Simulation summary

rutile MnF2 by GGA-PBEsol → unit-cell volume 78.36 Å³, number of atoms in the cell 6
RhCo (space group P-6m2) by PET-OMat-S (machine-learned potential) → unit-cell volume 25.43 Å³, number of atoms in the cell 2
PtN2 (platinum nitride) (space group Pa-3, cubic) by GGA-PBEsol → unit-cell volume (12 atoms) 110.6 Å³, volume per atom 9.214 Å³
CoAl4 intermetallic (space group R-3m, rhombohedral) by SevenNet-l3i5 (machine-learned potential) → unit-cell volume (hexagonal axes, Z = 3) 224.7 Å³
zinc-blende BeS by r2SCANh → unit-cell volume 115.3 Å³, number of atoms in the cell 8, volume per atom 14.41 Å³
Pd2Al intermetallic (space group Pnma, orthorhombic) by BEEF-vdW → unit-cell volume 180.0 Å³, number of atoms in the cell 12, volume per atom 15.00 Å³
KNaSi2O5 (space group P-1) by r2SCAN+rVV10 → unit-cell volume 251.8 Å³, number of formula units Z 2
Ti2MnFeRu4 intermetallic (space group I4/mmm, tetragonal) by GGA-PBEsol → unit-cell volume 214.1 Å³, number of formula units Z 2
RaCa2Cl6 (radium calcium chloride) (space group P-31m, trigonal) by r2SCAN+rVV10 → unit-cell volume (9 atoms) 288.7 Å³
Ag4P3 (silver phosphide) (space group R-3, rhombohedral) by r2SCAN+rVV10 → unit-cell volume (hexagonal axes) 756.4 Å³, number of atoms in the cell 42, volume per atom 18.01 Å³
HfZr2ZnO (space group Cmc21) by GGA-PBEsol → unit-cell volume (Z = 4) 325.4 Å³
TaWRe2 intermetallic (space group Fm-3m, cubic) by r²SCAN → unit-cell volume 251.8 Å³, number of atoms in the cell 16, volume per atom 15.74 Å³